DFT results

According to r2SCAN, CsTi2Po2O (P4/mmm) has a maximum local magnetic moment of 0.76 μB, a spontaneous magnetization of 0.00 T, an absolute value of the spin polarization at E_F of 0.0 % and an energy change from FM to the most stable non-FM ordering of -75 meV per magnetic atom.
According to r²SCAN+U, BaCoSiO4 (P63) (remark: the magnetic order is undecided) has a maximum local magnetic moment of 2.48 μB, a spontaneous magnetization of 0.00 T and an energy change from FM to the most stable non-FM ordering of 0.0 meV per magnetic atom.
At the r²SCAN+rVV10 level, manganese disulphide (No. 58) shows a maximum local magnetic moment of 4.21 μB, a spontaneous magnetization of 0.00 T, an absolute value of the spin polarization at E_F of 0.0 % and an energy change from FM to the most stable non-FM ordering of -139.8 meV per magnetic atom. Measurements on MnS2 (Pa-3) find an ordered moment of 5 μB (for Mn, 4.2 K).
According to PBE, BiNp2O2 (I4/mmm) has a maximum local magnetic moment of 3.14 μB, a spontaneous magnetization of 0.00 T, an absolute value of the spin polarization at E_F of 0.0 % and an energy change from FM to the most stable non-FM ordering of -19 meV per magnetic atom.
At the PBE level, Al2V2O(BO3)3 (P321) shows a maximum local magnetic moment of 1.89 μB, a spontaneous magnetization of 0.31 T, an absolute value of the spin polarization at E_F of 100 % and an energy change from FM to the most stable non-FM ordering of 0.0 meV per magnetic atom.
According to r²SCAN+U, ferric fluoride (No. 38) has a maximum local magnetic moment of 4.09 μB. When FeF3 (pyrochlore, Fd-3m) is measured, the ordered moment is 3.32 μB (for Fe, neutron diffraction).
At the r²SCAN+rVV10 level, FeCrO4H2 (No. 6) shows a maximum local magnetic moment of 3.83 μB, a spontaneous magnetization of 0.37 T and an energy change from FM to the most stable non-FM ordering of -139 meV per magnetic atom.
According to r²SCAN+U, MnAgCl3 (No. 148) has a maximum local magnetic moment of 4.50 μB, a spontaneous magnetization of 0.00 T and an energy change from FM to the most stable non-FM ordering of -1 meV per magnetic atom.
At the r²SCAN+rVV10 level, TcAu2Cl6 (No. 2) shows a maximum local magnetic moment of 1.91 μB, a spontaneous magnetization of 0.00 T and an energy change from FM to the most stable non-FM ordering of -18 meV per magnetic atom.
According to r2SCAN, Pb3La5C (No. 193) has a maximum local magnetic moment of 0.14 μB, a spontaneous magnetization of 0.05 T and an absolute value of the spin polarization at E_F of 41 %.
At the r2SCAN level, RbCuF4 (I4/mcm) shows a maximum local magnetic moment of 1.10 μB, a spontaneous magnetization of 0.00 T and an energy change from FM to the most stable non-FM ordering of -219 meV per magnetic atom.
According to r2SCAN, AlBe2Ti2 (No. 43) has a maximum local magnetic moment of 0.49 μB, a spontaneous magnetization of 0.26 T, an absolute value of the spin polarization at E_F of 6 % and an energy change from FM to the most stable non-FM ordering of 12 meV per magnetic atom.
At the r2SCAN level, TaCoBa2O6 (No. 139) shows a maximum local magnetic moment of 2.91 μB, a spontaneous magnetization of 0.00 T and an energy change from FM to the most stable non-FM ordering of 0.0 meV per magnetic atom.
According to r2SCAN, MnLiTe2 (No. 156) (remark: the magnetic order is undecided) has a maximum local magnetic moment of 4.20 μB, a spontaneous magnetization of 0.39 T, an absolute value of the spin polarization at E_F of 49 % and an energy change from FM to the most stable non-FM ordering of 1 meV per magnetic atom.
According to r2SCAN, NiTa (No. 221) has a maximum local magnetic moment of 0.42 μB, a spontaneous magnetization of 0.32 T, an absolute value of the spin polarization at E_F of 26 % and an energy change from FM to the most stable non-FM ordering of 6.7 meV per magnetic atom.
At the r²SCAN+rVV10 level, double perovskite bismuth iron chromium oxide shows a maximum local magnetic moment of 3.81 μB, a spontaneous magnetization of 0.19 T and an energy change from FM to the most stable non-FM ordering of -62 meV per magnetic atom.
At the r²SCAN+rVV10 level, MnUPN (No. 129) shows a maximum local magnetic moment of 3.29 μB, a spontaneous magnetization of 0.00 T, an absolute value of the spin polarization at E_F of 0.0 % and an energy change from FM to the most stable non-FM ordering of -61 meV per magnetic atom.
According to r²SCAN+U+rVV10, Sr2FeO3I (I4mm) has a maximum local magnetic moment of 3.68 μB, a spontaneous magnetization of 0.00 T and an energy change from FM to the most stable non-FM ordering of -174 meV per magnetic atom.
At the r²SCAN+rVV10 level, ReTaRbO6 (No. 8) shows a maximum local magnetic moment of 0.53 μB and a spontaneous magnetization of 0.09 T.
At the r²SCAN+rVV10 level, TiBr2Cl (No. 2) shows a maximum local magnetic moment of 0.79 μB, a spontaneous magnetization of 0.00 T and an energy change from FM to the most stable non-FM ordering of -5 meV per magnetic atom.
At the r²SCAN+D3 level, EuLa3O4Cl4 (No. 99) shows a maximum local magnetic moment of 5.98 μB, a spontaneous magnetization of 0.31 T and an energy change from FM to the most stable non-FM ordering of 0.0 meV per magnetic atom.
According to r2SCAN, Mn4OF6 (No. 137) has a maximum local magnetic moment of 4.13 μB, a spontaneous magnetization of 0.00 T and an energy change from FM to the most stable non-FM ordering of -43 meV per magnetic atom.
At the r2SCAN level, Cu2MgP2O8 (No. 1) shows a maximum local magnetic moment of 0.72 μB, a spontaneous magnetization of 0.00 T and an energy change from FM to the most stable non-FM ordering of -7 meV per magnetic atom.
According to r2SCAN, Fe2LaCaO6 (No. 31) has a maximum local magnetic moment of 3.73 μB, a spontaneous magnetization of 0.40 T, an absolute value of the spin polarization at E_F of 19 % and an energy change from FM to the most stable non-FM ordering of -49 meV per magnetic atom.